First-principles data

| crystal | symmetry | method | result |
|---|---|---|---|
| Nb3AlC2 | P63/mmc | DFT (r2SCAN) | conventional cell volume 161.3 Å³; number of atoms in the cell 12 |
| Ta2NbMoP4 | P3m1 | WC | conventional cell volume (8 atoms) 122.2 Å³; volume per atom 15.28 Å³ |